Calculated properties

half-Heusler NbCoGe
functional: r2SCAN
volume: 15.2 Å³ per atom

monoclinic Y$_4$Ga$_2$O$_9$ in #14
functional: the Bethe-Salpeter equation for an X-ray absorption spectrum (on r²SCAN's bands)
remark: at one of O's 9 sites
cross-section at the first peak of the O K edge by the Bethe-Salpeter equation: 1.13 Mb